* wurtzite ZnTe: PBEsol cell volume V 111.8 Å³, number of atoms in the cell 4
* wadeite-type Rb₂HfSi₃O₉: HSE06 cell volume V (30 atoms) 445.2 Å³
* AlB₃N₃As (space group Pmm2, orthorhombic): PBE+D3(BJ) cell volume V (8 atoms) 140.2 Å³
* Pb₇SSe₅Te (space group R3m, rhombohedral): PET-OMat-S (machine-learned potential) cell volume V (hexagonal axes, Z = 3) 1274 Å³
* Ba₃CuPdO₅ (space group Imma, orthorhombic): r²SCAN cell volume V 712.0 Å³, number of atoms in the cell 40
* NaGaO₂ (space group P6₃/mmc, hexagonal): r²SCAN cell volume V 98.28 Å³, number of atoms in the cell 8
* Ni₃Cu₂Ga (space group Cmmm, orthorhombic): PBEsol cell volume V (Z = 2) 133.2 Å³
* CsLaTe₂ (space group R3m, rhombohedral): SevenNet-0 (machine-learned potential) cell volume V (hexagonal axes, 12 atoms) 535.1 Å³
* triclinic CaGe₂O₅: r²SCAN cell volume V (Z = 2) 181.8 Å³
* PdCuSe4 (space group P2/m): r²SCAN cell volume V 129.6 Å³, number of atoms in the cell 6
* Mg₃SiO (space group Pm-3m, cubic): SCAN cell volume V (Z = 1) 72.24 Å³
* Zn₄SSe₂Te (space group R3m, rhombohedral): PET-OMat-S (machine-learned potential) cell volume V (hexagonal axes) 580.5 Å³, number of formula units Z 3
* Pb₃SeTe₂ (space group Pmmn, orthorhombic): PBEsol cell volume V (Z = 2) 378.7 Å³
* AgBOS (space group P2₁, monoclinic): r2SCAN+rVV10 cell volume V 125.3 Å³, number of formula units Z 2
* Ta₂Co₃Si (space group P6₃/mmc, hexagonal): r²SCAN cell volume V (Z = 2) 149.9 Å³
* rock-salt BaSe (space group Fm-3m): HSE06 cell volume V 292.3 Å³, number of atoms in the cell 8
* purple plague (AuAl₂) (space group Fm-3m, cubic): EAM (force field) cell volume V 238.5 Å³, number of atoms in the cell 12, volume per atom 19.87 Å³
* CoNiSn₂ (space group Pmm2, orthorhombic): PBE cell volume V (Z = 1) 67.06 Å³
* RbAuBr₄ (space group P2₁/c, monoclinic): HSE06+D3 cell volume V 384.8 Å³, number of formula units Z 2
* CsCl-type KI: PBE cell volume V 81.84 Å³, number of formula units Z 1
* BaCN₂ (space group I4/mcm, tetragonal): r2SCAN+rVV10 cell volume V 256.8 Å³, number of formula units Z 4
* MnGe₄ (space group Fmmm, orthorhombic): PBEsol cell volume V 334.3 Å³, number of formula units Z 4
* MgLa₂Ag (space group Fm-3m, cubic): PET-OMat-S (machine-learned potential) cell volume V (Z = 4) 475.2 Å³
* zinc blende Sn₀.₅Ge₀.₅: rSCAN cell volume V (8 atoms) 229.4 Å³, volume per atom 28.67 Å³
* AlB₂ (space group P6/mmm, hexagonal): r2SCAN+rVV10 cell volume V (Z = 1) 25.32 Å³
* Ni₄Mg₃In₅ (space group P-43m, cubic): r2SCAN+rVV10 cell volume V (12 atoms) 226.6 Å³
* F (space group I4/m, tetragonal): HSE06+D3 (remark: doubtful: two programs disagree under rev-vdW-DF2) cell volume V 281.4 Å³, number of atoms in the cell 16
* CdPbTe₂ (space group P3m1, trigonal): PBE cell volume V (4 atoms) 167.8 Å³, volume per atom 41.95 Å³
* TaZrCrRu (space group P4mm, tetragonal): HSE06 cell volume V 65.14 Å³, number of formula units Z 1
* Cs₂AgGaF₆ (space group Fm-3m, cubic): PET-MAD-S 1.6 (machine-learned potential) cell volume V (Z = 4) 680.1 Å³, volume per atom 17.00 Å³
* KMn₃AsSe₂ (space group Immm, orthorhombic): r2SCAN+rVV10 cell volume V 706.7 Å³, number of atoms in the cell 28
* Hf₃MoN₄ (space group Pmm2, orthorhombic): r2SCAN+rVV10 cell volume V (Z = 1) 88.44 Å³